First-principles data

r²SCAN run on trigonal ZrAl₄C₄ (space group P3̄m1) finished: theoretical density = 3.87 g cm⁻³, E_hull (compound itself excluded from the hull) = 18 meV per atom, cohesive energy (E_coh) = 6.01 eV/atom, Fermi-level density of states = 0.14 per eV per atom
HSE run on tugtupite (Na₄BeAlSi₄O₁₂Cl) finished: calculated E_gap = 6.44 eV
HSE run on a-ZrO₂, carbon atom occupying an oxygen site (remark: this method failed its lab check; a learned potential made the glass) finished: standard deviation over sites of the +2/+1 transition level above the valence band edge = 0.28 eV, standard deviation over sites of the +1/0 transition level above the valence band edge = 0.37 eV, standard deviation over sites of the -1/-2 transition level above the valence band edge = 0.27 eV, standard deviation over sites of the +2/0 transition level above the valence band edge = 0.29 eV, standard deviation over sites of the 0/-2 transition level above the valence band edge = 0.22 eV, standard deviation over sites of the +1/-2 transition level above the valence band edge = 0.16 eV
r²SCAN run on BaCuN (space group P42/mmc) finished: average Bader volume of Ba = 25.0 Å^3, average Bader volume of Cu = 18.6 Å^3, average Bader volume of N = 14.8 Å^3